[r²SCAN+U+rVV10] VICl [C2/m]: ΔH_f = -1.2 eV per atom
[r2SCAN] niobium vanadium nitride (Nb₂VN₃) [P6̄m2, hexagonal]: ΔH_f = -1.3 eV per atom
[PBEsol] magnesium mercury telluride (Mg₃HgTe₄) [P4̄3m, cubic]: ΔH_f = -0.6 eV per atom
[r2SCAN] Au4SnP10 [R3m]: ΔH_f = -0.1 eV per atom